CrFeGeSe4 (space group P4122, No. 91) / DFT (r2SCAN) / 3d orbital population per Fe atom (occupied states) 6.4 / barycentre of the filled part of the Fe 3d band referenced to the Fermi energy -3.31 eV / 3d orbital population per Cr atom (occupied states) 4.7 / barycentre of the filled part of the Cr 3d band referenced to the Fermi energy -2.87 eV / 4s orbital population per Ge atom (occupied states) 1.6 / barycentre of the filled part of the Ge 4s band referenced to the Fermi energy -8.08 eV
Na2CdCl4 (space group Pbam), (111) surface, ending in Cl over Cl and Na / DFT (r2SCAN) / mean in-plane tensile surface stress 0.2 N/m
MgCdZn2Te4 (space group I-42m) / r2SCAN+rVV10 shifted to the HSE06 gap / theoretical offset of the absorption onset above the band gap 0.05 eV / direct optical absorption onset E_onset at 10 μm⁻¹ 3.31 eV / coefficient of direct absorption for 589 nm light 0.00 per μm / ideal PCE at 0.5 μm absorber thickness (direct transitions only) 15.9 %
TaCuCa2O6 (space group P21/m, No. 11) / DFT (r2SCAN) / DOS(EF) 0.055 per eV per atom
Zn4Pd2La (space group P42/mnm, No. 136) / DFT (r2SCAN) / interband imaginary permittivity ε″ at 0.5 eV 65 / interband imaginary permittivity ε″ at 0.75 eV 43 / interband imaginary permittivity ε″ at 1 eV 35 / interband imaginary permittivity ε″ at 1.25 eV 25 / interband imaginary permittivity ε″ at 1.5 eV 20 / interband imaginary permittivity ε″ at 2 eV 19
ZnAu4PdMg2 (space group P4/mmm, No. 123) / DFT (r2SCAN) (remark: metallic, and in good metals electrons carry most of the heat) / Pugh's ratio B/G 4.47 / P-wave velocity VP 3.53 km/s / transverse wave speed cT 1.46 km/s / average sound speed v_avg 1.66 km/s / Debye temperature 194 K / amorphous limit of the lattice thermal conductivity 0.55 W m-1 K-1
zinc-blende cadmium telluride, migration of the boron interstitial, charge state +1 / DFT (r2SCAN) (remark: this method missed its lab check) / three-dimensional diffusion barrier 0.73 eV
zinc selenide/GaP0.0625As0.9375 heterojunction, strained to Ge (110) / HSE06 + SOC (remark: this method failed a lab check: barrier for electrons) / conduction band offset (GaP0.0625As0.9375 relative to ZnSe) -0.040 eV